First-principles data

In experiments on CrTe (B8_1 (NiAs type), P63/mmc), the resistivity is 500 μΩ cm (298 K). We ran phonons alone in PBEsol, with the spins held in order, at 300 K on chromium monotelluride (R-3m) (remark: relaxed again to a volume 8% smaller than its try's) and found that its phonon-limited resistivity at 300 K is 36.70 μΩ cm and its phonon-limited mean free path of electrons at 300 K is 5.9 nm.